Compound & Symmetry & Functional & Result \\
\hline
PtSr & P6$_{3}$/mmc & r²SCAN & resistivity times mean free path along worst axis 49.6 ×10⁻¹⁶ Ω m² \\
Ba3Sr2Ca4 & C2/m & r²SCAN & resistivity times mean free path along worst axis 65.1 ×10⁻¹⁶ Ω m²; spin polarisation of current 25 % \\
La3Sb2S & Immm & r²SCAN+rVV10 & resistivity times mean free path along worst axis 30.1 ×10⁻¹⁶ Ω m² \\
SnRh$_{2}$Y$_{3}$ & P4/mmm & r²SCAN & resistivity times mean free path along worst axis 19.9 ×10⁻¹⁶ Ω m² \\
Ga$_{3}$PdZr$_{3}$ & C2/m & r²SCAN & resistivity times mean free path along worst axis 27.9 ×10⁻¹⁶ Ω m² \\
Ga$_{4}$Ir$_{2}$RuCa & R-3m & r²SCAN & resistivity times mean free path along worst axis 66.7 ×10⁻¹⁶ Ω m² \\
Au$_{4}$HfCa & P4/mmm & r²SCAN & resistivity times mean free path along worst axis 33.0 ×10⁻¹⁶ Ω m² \\
PtMn$_{3}$ & P-4m2 & r²SCAN & resistivity times mean free path along worst axis 15.3 ×10⁻¹⁶ Ω m² \\